First-principles data

HSE06, on the structure from r2SCAN+rVV10, of the electrons alone, at long wavelengths gives freieslebenite PbAgSbS₃ a HSE06-calculated refractive-index anisotropy Δn of 0.172 and a refractive index from the HSE06 hybrid functional of 3.029.